When Fe3NiAs2 (Pmc21, No. 26) is calculated with r2SCAN, the E above hull is 124 meV atom⁻¹, the cohesive energy is 4.09 eV atom⁻¹, the DOS at the Fermi level is 0.53 per eV per atom, the γ_bare is 7.56 mJ/(mol K²) and the D_calc is 7.60 g/cm^3.

We ran r2SCAN on L12 LuAl3 and found that its E above hull is 0.0 meV atom⁻¹, its cohesive energy is 4.23 eV atom⁻¹, its DOS at the Fermi level is 0.28 per eV per atom, its γ_bare is 2.60 mJ/(mol K²) and its D_calc is 5.91 g/cm^3. Measurements on it find a Sommerfeld coefficient of 4 mJ/(mol K²).